Computed values

Calculations on MnCs3O3(010) in P-1, no. 2 (outermost layer Cs, subsurface Cs and 2 O, from the bulk band edges) with r2SCAN+U (remark: The ionisation energy lies outside the usual range, so it may be wrong) yield a surface ionization potential of 1.28 eV.
Calculations on amorphous Zr36La26Si26Al12 oxide with r2SCAN+rVV10 (remark: a learned potential made the glass) yield a harmonic phonon specific heat at 100 K of 0.189 J/(g K), a harmonic phonon specific heat at 150 K of 0.286 J/(g K), a harmonic phonon specific heat at 200 K of 0.362 J/(g K), a harmonic phonon specific heat at 250 K of 0.420 J/(g K), a harmonic phonon specific heat at 300 K of 0.464 J/(g K) and a harmonic phonon specific heat at 400 K of 0.524 J/(g K).
Calculations on Ni6GeTe2 in I4mm, no. 107 with hybrid DFT (HSE06) (remark: doubtful: it includes the strain energy of another functional's geometry) yield an E_form of -0.23 eV/atom.
Calculations on CuPaPO in P4/nmm, no. 129 with DFT (r2SCAN) yield an imaginary part of the interband dielectric function at 0.5 eV of 32, an imaginary part of the interband dielectric function at 0.75 eV of 18, an imaginary part of the interband dielectric function at 1 eV of 11, an imaginary part of the interband dielectric function at 1.25 eV of 8.2, an imaginary part of the interband dielectric function at 1.5 eV of 10 and an imaginary part of the interband dielectric function at 2 eV of 15.